formula & space group & case & theory & remark & net spin moment [Bohr magnetons per atom] \\
\hline
Cr$_2$N$_5$TiW$_2$ & P3m1 & ordered P3m1 structure with 5% unlike-atom pairs & PBEsol & - & 0.0 \\
Al$_3$Y$_3$Zn$_2$ & Cmcm & - & r²SCAN & - & 0.1 \\
CeLiSn$_2$ & Cmcm & - & r²SCAN & - & 0.0 \\
La$_2$O$_9$Si$_3$ & P6$_3$/m & - & r2SCAN0 & - & 0.0 \\
YAuRu2O6 & P-1 & - & r²SCAN & the magnetic order is undecided & 0.0 \\
Cu$_5$La$_5$O$_{13}$ & P4/m & - & r²SCAN & - & 0.0 \\
CoCuTlCl$_4$ & I$\bar{4}$ & - & r2SCAN+U+rVV10 & - & 0.4 \\
BrCl$_6$Rb$_2$U & P1 & - & r2SCAN+U & - & 0.1 \\
Cl$_6$CrInTl$_2$ & R-3 & - & r2SCAN+U+rVV10 & - & 0.0 \\
RuTi$_3$ & Fm-3m & external pressure of 5 GPa & BEEF-vdW & - & 0.5 \\
AlAs$_3$Te$_6$ & Pm & - & HSEsol & - & 0.0 \\
B$_4$Mo$_3$O$_{12}$Y & R32 & - & r2SCAN+U & the magnetic order is undecided & 0.0 \\
AsBO$_3$Se & P1 & - & r2SCAN+rVV10 & - & 0.0 \\
Se$_4$Ta$_3$Te$_2$ & P-6m2 & - & r2SCAN+rVV10 & - & 0.3 \\
IrNiRh$_{14}$ & Amm2 & - & r²SCAN & - & 0.0 \\
OsS2Br12 & C2/m & at 0.5 GPa & HSE06 & - & 0.1 \\
BaSn2O5 & P212121 & - & r²SCAN & - & 0.0 \\
CGeZn & P1 & - & r²SCAN & the magnetic order is undecided & 0.0 \\
B$_4$Cr$_2$H$_3$Li$_2$O$_{12}$ & P1 & - & r2SCAN+U & the magnetic order is undecided & 0.2 \\
CuIrNi$_4$TaTe$_2$ & C2/m & - & r²SCAN & - & 0.0 \\
H$_6$MgNaRh & F-43m & - & r²SCAN & - & 0.0 \\
FeMnNi$_4$ & Pmmm & - & r²SCAN & - & 1.4 \\
tetragonal KO$_2$ & I4/mmm & - & vdW-DF2 & - & 0.3 \\
Fe$_3$Ga & - & (10-10) film, approximately 13 Å thick, with Ni on the outermost Fe sites & r²SCAN & - & 1.8 \\